First-principles data

Ga2Se3 (Cmc21) by vdW-DF-cx -> density 5.12 g/cm³, signed distance to the hull of all other phases (positive above) 36 meV/atom
W-Zr-N glass (21 at.% Zr and 17 at.% N, balance W) by r2SCAN (remark: a learned potential made the glass) -> density 14.059 g/cm³, formation energy E<sub>f</sub> -0.067 eV/atom
MgInSi (P2<sub>1</sub>/c, No. 14) by r2SCAN -> density 4.17 g/cm³, signed distance to the hull of all other phases (positive above) 64 meV/atom, cohesive energy (E<sub>coh</sub>) 2.97 eV/atom, N(E<sub>F</sub>) 0.28 per eV per atom
ScPtAg<sub>2</sub> (P4/mmm, No. 123) by r2SCAN -> density 10.86 g/cm³, mean nearest-neighbor separation 2.768 Å, lattice parameter a 3.914 Å, lattice constant c 4.547 Å, average nearest-neighbor distance at the 12-coordinate Ag site 2.923 Å
niobium lanthanum oxide glass (Nb<sub>0.53</sub>La<sub>0.47</sub>O<sub>2.03</sub>) by r2SCAN+rVV10 (remark: a learned potential made the glass) -> density 5.46 g/cm³
ZnRh<sub>2</sub>O<sub>4</sub> (Fd-3m, No. 227) by r2SCAN -> density 7.19 g/cm³, signed distance to the hull of all other phases (positive above) -38 meV/atom, cohesive energy (E<sub>coh</sub>) 4.51 eV/atom
Ca<sub>2</sub>Sn<sub>3</sub>O<sub>8</sub> (C2/m, No. 12), no spin by r2SCAN+rVV10 -> density 5.25 g/cm³, cohesive energy (E<sub>coh</sub>) 5.30 eV/atom
Zr8Bi (I4/mmm) by r2SCAN -> density 7.42 g/cm³, signed distance to the hull of all other phases (positive above) 41 meV/atom, cohesive energy (E<sub>coh</sub>) 5.41 eV/atom, N(E<sub>F</sub>) 1.12 per eV per atom